DFT results

formula, symmetry, method, result
Cr1 Cu2 Mn3 O24 P6, "P1, triclinic", r2SCAN+U, calculated direct gap E_g^dir 0.51 eV
Np1 O10 P2 Zn2, "C2/m, monoclinic", DFT-HSE06, calculated direct gap E_g^dir 3.44 eV
S2 Si1, "C2/c, monoclinic", DFT-HSE06, calculated direct gap E_g^dir 2.99 eV
C6H6ClN3, P21/c, DFT-HSE06, calculated direct gap E_g^dir 4.01 eV; calculated fundamental gap including spin–orbit effects 3.85 eV